Calculated properties

BaPtGa6 [P4/mmm] | DFT-r2SCAN | avg. Bader vol. (Ba) 25.4 Å³ | avg. Bader vol. (Pt) 23.9 Å³ | avg. Bader vol. (Ga) 18.7 Å³
LaIn2Ge [P4mm] | DFT-r2SCAN | avg. Bader vol. (La) 24.1 Å³ | avg. Bader vol. (In) 26.4 Å³ | avg. Bader vol. (Ge) 28.1 Å³